Simulation summary

With derived from displacements and Berry phases for the dielectric response (r2SCAN+U), we obtain for Li₅Ni₅Sn₂O₁₂ (C2, No. 5) a mean frequency of the polar vibrations of 297 cm⁻¹.